Cu2PdSc6 [Immm] / r2SCAN / volume of the conventional unit cell (36 atoms): 715.0 Å³ / volume per atom: 19.86 Å³